DFT results

crystal & symmetry & case & theory & electronic specific heat coefficient [mJ/(mol K²)] \\
\hline
Mg2NiN2 & C2/m & +1.5% biaxial strain in the (001) plane & PBEsol+DMFT & 0.430 \\
LaMnTiSi2 & I-4m2 & - & PBEsol+DMFT & 62.30 \\
rhombohedral HfZrVTe6 & R3 & - & PBEsol+DMFT & 72.846 \\
Zr2MoSi6 & C222 & (001) surface, 6.7 Å film & PBEsol+DMFT & 12.204 \\